crystal	space group	system	theory	remark	result
Ir3HoB2	P6/mmm	-	r2SCAN	4f levels left out	calculated Eg^SOC 0.00 eV
PdCu2AgF8	C2/m	-	r2SCAN+U	-	average QTAIM atomic volume of Ag 15.5 Å³; average QTAIM atomic volume of Cu 9.7 Å³; average QTAIM atomic volume of Pd 14.1 Å³; average QTAIM atomic volume of F 13.2 Å³
AlAg2F5	Cmcm	-	r2SCAN	-	ΔE_hull 33 meV/atom; crystal binding energy relative to isolated atoms 4.23 eV/atom; ρ 5.47 g cm⁻³
quartz (SiO2)	P3_221	interstitial F atom	r2SCAN	F_i(+1) can rearrange into a lower defect; F_i can rearrange into a lower defect	(+/0) thermodynamic transition level above the valence band edge -0.11 eV
Ni4NbWAl6	C2/m	on the lattice of Ti4NbWAl6	PET-OMat-S (machine-learned potential)	without LO-TO splitting	ω_max(Γ) 332 cm^-1
Al5Ag4	P-1	-	r2SCAN	-	plasma frequency ωp 6.32 eV; vF,rms 9.23 ×10⁵ m/s; ρλ 12.2 ×10⁻¹⁶ Ω m²; smallest principal plasma frequency 6.01 eV; plasma frequency along the direction where it is highest 6.61 eV; resistivity–mean free path product along the best axis 11.3 ×10⁻¹⁶ Ω m²
Ba2CaBi2CuF14	C2/c	-	r2SCAN shifted to the HSE06 gap	-	direct absorption edge (α = 1 μm⁻¹) 6.99 eV; calculated absorption onset energy minus bandgap 2.38 eV; direct absorption edge (α = 10 μm⁻¹) 8.47 eV; α_direct at λ = 589 nm 0.00 per μm; η_max of an ideal 0.5 μm thick solar cell (direct transitions only) 0.0 %
Si3GeO8	Pmmm	-	PBEsol	-	frequency of the lowest Γ-point optical mode (negative values denote imaginary frequencies) 191.8 cm^-1; average κL at 300 K 46.56 W/m·K; mean κ_lat of the monoisotopic crystal at T = 300 K 48.21 W/m·K